DFT results

Formula & Symmetry & Method & ε$_{inf}$ & Refr. index & Birefringence & Reflectivity below the band gap & Electronic polarisability [Å³ per formula unit] \\
\hline
Mg$_2$Si$_5$N$_8$ & No. 9 & HSE & 3.82 & 1.95 & 0.037 & 0.104 & 19.5 \\